First-principles data

DFT (r2SCAN) predicts that orthorhombic NdPd3Si2 (space group Imma, No. 74) (remark: 4f moments left out; the magnetic order is undecided) has a total magnetic moment of 0.27 μB per formula unit.
DFT (r2SCAN) gives trigonal HgTe (space group P3221, No. 154) a net magnetic moment of 0.00 μB/formula unit.
DFT (r2SCAN) predicts that tetragonal K2Ta5O9 (space group P4/mmm, No. 123) has a magnetic moment of 0.00 μB per formula unit.
rMS-RPBEl predicts that rhombohedral VInO2 (space group R-3m, No. 166) (remark: another spin order may be lower) has a total magnetic moment of 1.76 μB per formula unit.
hybrid DFT (HSE06) predicts that tetragonal TlAgTe2 (space group I-42d, No. 122) has a net moment of 0.00 μB/formula unit.
hybrid DFT (HSE06) predicts that rhombohedral KBi2ScHfOs2O12 (space group R3, No. 146) has a magnetic moment of 0.00 μB/formula unit.
hybrid DFT (HSE06) gives spinel HgAl2Se4 a magnetic moment of 0.00 μB/formula unit.
DFT (r2SCAN) predicts that tetragonal BaMn2O4 (space group I41/a, No. 88) has a magnetic moment of 0.00 μB per formula unit.
DFT-PBEsol gives Mn2Fe4CdGe (space group R-3m) (remark: another spin order may be lower) a total magnetic moment per formula unit of 10.62 μB.
DFT (r2SCAN) gives tetragonal KYbMg2O4 (space group P4/mmm, No. 123) a magnetic moment per formula unit of 0.00 μB.
DFT-PBEsol predicts that Ra2SrCa (space group P4/mmm) has a total spin moment of 0.00 μB per formula unit.
DFT (r2SCAN) gives tetragonal Mg4Pt3 (space group P4/mmm, No. 123) a total spin moment per formula unit of 0.00 μB.
DFT (r2SCAN) gives orthorhombic AgMnCrO4 (space group Imma, No. 74) a total magnetic moment per formula unit of 6.00 μB.
DFT (r2SCAN) gives β-MnS (space group F-43m) (remark: in its own antiferromagnetic order) a magnetic moment of 0.00 μB per formula unit.
DFT-PBEsol predicts that CoRh7 (space group Fm-3m) (remark: not the ground state) has a total spin moment of 3.24 μB/formula unit.
r2SCAN+rVV10 predicts that cubic VFeRuSi (space group F-43m, No. 216) has a magnetic moment of 0.00 μB/formula unit.